DFT results

formula	symmetry	functional	result	measured
CoIrGa2	P4/mmm	r²SCAN	largest spin moment within a sphere 1.26 μB	-
Ra3MnNb2O9	P-3m1	r2SCAN+U	largest spin moment within a sphere 4.29 μB	-
RhMn2Se4	Cm	r²SCAN	largest spin moment within a sphere 4.13 μB	-
Mg4ScY5	P4/mmm	r²SCAN	largest spin moment within a sphere 0.40 μB	-
CrB (chromium monoboride)	Pnma	r²SCAN	largest spin moment within a sphere 1.07 μB	-
beta-lithium vanadium oxyphosphate	-	r2SCAN+U	largest spin moment within a sphere 0.73 μB; best other order less best altermagnet -3.5 meV per magnetic atom	-
Sr2GaCmO5	Fmmm	r²SCAN	largest spin moment within a sphere 6.35 μB	-
FeOF (iron oxyfluoride)	I41/a	r2SCAN+U	largest spin moment within a sphere 3.84 μB; mean spin splitting in the top 1 eV of filled states 0.065 eV; mean spin splitting in the bottom 1 eV of empty states 0.014 eV; best other order less best altermagnet 32 meV per magnetic atom	FeOF (P42/mnm): ordered moment = 4.8 μB (for Fe, 4.2 K)